Computed values

monoclinic Cd₃ZnSe₂Te₂ [Pm], Cu substitutional on Cd (site 2 of 3), 1 in 12 | r2SCAN | energy of substitution: 1.78 eV
PtTiNb2S8 [P3m1], Hf substituting for Nb (site 2 of 2), 1 in 8 | PET-MAD-S 1.6 (machine-learned potential) (remark: doubtful: it includes the strain energy of another functional's geometry) | energy of substitution: -1.63 eV
trigonal molybdenum mononitride [P3m1], Nb substitutional on Mo, 1 in 18 | SevenNet-l3i5 (machine-learned potential) | energy of substitution: -1.43 eV
SrWGaO5 [C2/c], Nb substituting for W, 1 in 4 | r²SCAN+D3(BJ) (remark: doubtful: it includes the strain energy of another functional's geometry) | energy of substitution: -2.77 eV